Computed values

Y12Co4H in P1 was studied in DFT (r2SCAN), where its net spin moment equals 0.01 Bohr magnetons per atom.
R-3m Bi(0001) on R-3m Al4C3(0001) was studied in r²SCAN+rVV10 (remark: this method failed a lab check: work of separation), where its separation work equals 0.39 J/m^2.
Mo$_2$N$_2$O$_6$Ra$_3$ in R$\bar{3}$m, no. 166 was studied in DFT (r2SCAN), where its formation energy equals -2.29 eV atom⁻¹.
Within DFT (PBEsol), calcium ferrite-type In$_2$O$_4$Sr (+2.4% uniaxial strain parallel to [001]) is found to have a lowest Γ-point phonon frequency excluding acoustic modes (imaginary reported as negative) of 67.32 cm⁻¹, an ε$_∞$ (isotropic average) of 4.707 and a static refractive index n(0) averaged over directions of 2.169.
La2PdGa7 in P-4m2 was studied in DFT (r2SCAN), where its Bader partial charge averaged over La sites equals 1.48 e, its Bader partial charge averaged over Pd sites equals -0.90 e and its Bader partial charge averaged over Ga sites equals -0.29 e.
Within DFT (r2SCAN), a film of TaS$_2$ on SiGe(001) is found to have an interfacial energy of 0.49 J/m^2.
Within r²SCAN+rVV10, AsBa$_2$GaSn in P2$_1$/m, no. 11 (T = 300 K) is found to have a median velocity of phonons carrying heat along the worst-conducting direction of 1.1 km s⁻¹ and a median τ$_{ph}$ (heat carriers, lowest-κ direction) of 20 ps.
Within r²SCAN+SOC, free carriers (electrons) in MgP$_2$Si in Pna2$_1$, no. 33 is found to have a Seebeck coefficient at 300 K and a carrier concentration of 1e+18 cm⁻³ of -581 μV/K, a Seebeck coefficient at 300 K and a carrier concentration of 1e+19 cm⁻³ of -386 μV/K, a Seebeck coefficient at 300 K and a carrier concentration of 1e+20 cm⁻³ of -210 μV/K and a Seebeck coefficient at 300 K and a carrier concentration of 1e+21 cm⁻³ of -75 μV/K.
CsNaSe in P4/nmm, no. 129 (constrained to the RbNaSe lattice) was studied in B1WC, where its calculated band gap E$_g$ equals 3.32 eV.
FK$_3$O$_4$Se in I4/mcm, no. 140 was studied in DFT (r2SCAN), where its electron effective mass for density of states calculations equals 0.66 m0, its effective DOS N$_c$ (T = 300 K) equals 1.3e+19 cm^-3, its splitting between the lowest and second-lowest conduction bands equals 1.12 eV, its valence-band hole effective mass equals 3.9 m0, its valence-band density-of-states effective mass equals 9.5 m0 and its N$_V$ (300 K) equals 7.4e+20 cm^-3.
Within r²SCAN+rVV10, cubic InP(100) on a defect chalcopyrite ZnIn$_2$Se$_4$(100) substrate is found to have a shortest interatomic distance across the interface of 2.37 angstrom.
Br$_6$Hg$_3$Se$_2$Zr in P$\bar{3}$m1, no. 164 was studied in r²SCAN+rVV10, where its calculated band gap E$_g$ equals 2.38 eV.
Al$_2$RhRu in Fm$\bar{3}$m, no. 225 was studied in DFT (r2SCAN), where its elastic stiffness C11 equals 403 GPa, its elastic stiffness C12 equals 129 GPa and its elastic stiffness C44 equals 130 GPa.
Within hybrid DFT (HSE06), Mg$_4$NiPd$_7$Zr$_4$ in Cm, no. 8 is found to have a formation energy of -0.70 eV atom⁻¹.
PtSrZn$_4$ in P$\bar{6}$m2, no. 187 was studied in DFT (r2SCAN), where its Bader partial charge averaged over Sr sites equals 1.35 e, its Bader partial charge averaged over Pt sites equals -1.27 e and its Bader partial charge averaged over Zn sites equals -0.02 e.
Within r²SCAN+rVV10 with HSE06 band edges, tetragonal BaTiO$_3$(110) with a cubic MgAg(110) overlayer (remark: this method failed a lab check: a barrier's change between two metals on one substrate) is found to have an n-type barrier height of 0.0373 eV and a p-type barrier height of 3.25 eV.